Simulation summary

r2SCAN+rVV10 predicts that the (110) surface plane of yttrium gold telluride (YAuTe) (space group F-43m) has a surface ionization energy of 4.64 eV.
In the lab, ZnSe (P63mc) shows a band gap of 2.8 eV (wurtzite, 0 K, direct). HSE06@PBE predicts that wurtzite zinc selenide has a calculated smallest direct gap of 2.402 eV.
As measured, unstrained MoC (phase not stated) has a resistivity of 49 μΩ cm (293 K). GGA-PBEsol gives gamma-MoC (space group P-6m2) (+0.75% uniaxial strain along [11-20]) a phonon-limited resistivity at 300 K of 7.7 μΩ cm.
PBE linear response, Monte Carlo gives SrMnSi (space group P4/nmm) (transition: Néel) a Néel temperature by linear response of 221 K.